First-principles data

At the MACE-MPA-0 (machine-learned potential) level, SnSi4O9 (space group C2, No. 5) shows a unit cell volume (28 atoms) of 321.4 Å³.

According to r2SCAN+D3(BJ), Ga2Au2S3Se (space group R3m, No. 160) has a unit cell volume (hexagonal axes) of 568.7 Å³, a number of formula units Z of 3 and a volume per atom of 23.69 Å³.

At the BEEF-vdW level, full-Heusler Fe2TiGe (space group Fm-3m, No. 225) shows a unit cell volume of 194.1 Å³ and a number of atoms in the cell of 16.

At the SevenNet-0+D3(BJ) (machine-learned potential) level, InSb3S2Te4 (space group Pm, No. 6) shows a unit cell volume of 284.5 Å³ and a number of atoms in the cell of 10.

According to r2SCAN meta-GGA, the platinum selenide Pt2Se3 (space group C2/m, No. 12) has a unit cell volume (20 atoms) of 446.0 Å³ and a volume per atom of 22.30 Å³.

At the rVV10 level, MnAsS4 (space group C2/m, No. 12) shows a unit cell volume of 235.7 Å³ and a number of formula units Z of 2.

At the HSE06 hybrid DFT level, AlSiP (space group P3m1) shows a unit cell volume (Z = 2) of 122.6 Å³.

According to r2SCAN+rVV10, the barium palladium sulfide BaPdS2 (space group Cmcm, No. 63) has a unit cell volume of 405.0 Å³ and a number of formula units Z of 4.

According to r2SCAN+U, the vanadium technetium fluoride VTcF6 (space group C2/m, No. 12) has a unit cell volume (Z = 2) of 230.2 Å³.

According to r2SCAN50, Al5P3Sb2 (space group R3m, No. 160) has a unit cell volume (hexagonal axes) of 695.8 Å³ and a number of formula units Z of 3.

According to r2SCAN meta-GGA, TiNb3CN3 (space group Pm-3m) has a unit cell volume (8 atoms) of 84.78 Å³.

According to r2SCAN+D3(BJ)-ATM, the strontium bismuth oxide SrBi2O4 (space group C2/m, No. 12) has a unit cell volume of 507.7 Å³, a number of atoms in the cell of 28 and a volume per atom of 18.13 Å³.